beta-MoGe2 in I4/mmm, no. 139 was studied in GGA-PBEsol, where its cell volume V equals 89.13 Å³ and its number of atoms in the cell equals 6.
Within GGA-PBEsol, tetragonal Co2NiSi6 in I4/mmm, no. 139 is found to have a cell volume V of 226.6 Å³ and a number of atoms in the cell of 18.
monoclinic ordered Sr0.5Ca0.5Mg2Pt in Pm, no. 6 was studied in HSE, where its cell volume V equals 192.2 Å³ and its number of atoms in the cell equals 8.
Within HSE, hexagonal NbTe in P63/mmc, no. 194 is found to have a cell volume V (4 atoms) of 84.17 Å³.
chalcopyrite-type ZnGeP2 was studied in GGA-PBE, where its cell volume V equals 329.0 Å³ and its number of atoms in the cell equals 16.
Within MACE-MPA-0 (machine-learned potential), monoclinic Co5Pt2 in C2/m, no. 12 is found to have a cell volume V (Z = 2) of 174.8 Å³.
Within GGA-PBEsol, VO2(R) is found to have a cell volume V of 57.84 Å³, a number of atoms in the cell of 6 and a volume per atom of 9.641 Å³.
Within r²SCAN, trigonal InGa5As6 in P3m1, no. 156 is found to have a cell volume V (12 atoms) of 284.1 Å³.
orthorhombic BaH2 was studied in PBE+D3, where its cell volume V (12 atoms) equals 214.2 Å³.
orthorhombic Ga3N2As in Imm2, no. 44 was studied in GGA-PBEsol, where its cell volume V (12 atoms) equals 173.2 Å³.
Within LDA, α-Sn in Fd-3m is found to have a cell volume V of 271.4 Å³, a number of atoms in the cell of 8 and a volume per atom of 33.93 Å³.
Within WC, cubic LiS2 in Pa-3, no. 205 is found to have a cell volume V (Z = 4) of 214.0 Å³.
monoclinic Sn4SbSe7 in Cm, no. 8 was studied in GGA-PBEsol, where its cell volume V (24 atoms) equals 628.8 Å³ and its volume per atom equals 26.20 Å³.
Within GGA-PBEsol, tetragonal ordered W0.5Mo0.5Ge0.5Si1.5 in P4mm, no. 99 is found to have a cell volume V of 82.32 Å³ and a number of atoms in the cell of 6.
orthorhombic Ti4WC4N in Cmcm, no. 63 was studied in r²SCAN, where its cell volume V equals 1198 Å³ and its number of atoms in the cell equals 120.
Within B3LYP, triclinic PbPd(CO3)2 in P-1, no. 2 is found to have a cell volume V of 153.9 Å³, a number of formula units Z of 1 and a volume per atom of 15.39 Å³.
Ta4Si3 in P6/mmm was studied in r²SCAN, where its cell volume V equals 106.3 Å³ and its number of atoms in the cell equals 7.
orthorhombic Li4Sr2AsPH2 in Amm2, no. 38 was studied in GGA-PBEsol, where its cell volume V equals 325.4 Å³ and its number of formula units Z equals 2.
Within MACE-MPA-0+D3(BJ) (machine-learned potential), monoclinic Zn2HfO4 in C2/m, no. 12 is found to have a cell volume V of 178.7 Å³ and a number of formula units Z of 2.
Within rev-vdW-DF2, tetragonal LaCuOS in P4/nmm, no. 129 is found to have a cell volume V (8 atoms) of 133.5 Å³.
Within PET-OMat-S (machine-learned potential), tetragonal FeIr2Rh in I-4m2, no. 119 is found to have a cell volume V of 107.2 Å³ and a number of formula units Z of 2.
Within LDA, cubic Pd6SnPb in Fm-3m, no. 225 is found to have a cell volume V (Z = 4) of 500.7 Å³.
Within rev-vdW-DF2, trigonal Sc2Ge2Te5 in P-3m1, no. 164 is found to have a cell volume V (Z = 1) of 256.9 Å³.
tetragonal MgFeSi2O6 in I4/m, no. 87 was studied in r2SCAN+U, where its cell volume V equals 463.2 Å³ and its number of formula units Z equals 4.
Within SevenNet-0 (machine-learned potential), hexagonal IrCuAl2 in P63mc, no. 186 is found to have a cell volume V (Z = 2) of 117.3 Å³.
Within AM05, tetragonal TiAgAl2 in P4mm, no. 99 is found to have a cell volume V of 63.99 Å³ and a number of atoms in the cell of 4.
Within r2SCAN+rVV10, triclinic C16H10BrF3N2O in P-1, no. 2 is found to have a cell volume V (66 atoms) of 728.6 Å³.
Within r²SCAN, rhombohedral In3B2As2Sb3 in R3m, no. 160 is found to have a cell volume V (hexagonal axes, 30 atoms) of 787.9 Å³.
orthorhombic Hf4Ni4BiSb3 in Fmm2, no. 42 was studied in r2SCAN+D3(BJ), where its cell volume V equals 998.2 Å³ and its number of formula units Z equals 4.
Within vdW-DF-C09, rhombohedral Pt2Cu3 in R-3m, no. 166 is found to have a cell volume V (hexagonal axes, Z = 3) of 197.2 Å³ and a volume per atom of 13.15 Å³.
Within r2SCAN+rVV10, CrKr2F10 in R-3m is found to have a cell volume V (hexagonal axes) of 953.5 Å³ and a number of formula units Z of 3.
monoclinic MoIr3Co2 in C2/m, no. 12 was studied in HSE (remark: doubtful), where its cell volume V (12 atoms) equals 164.3 Å³.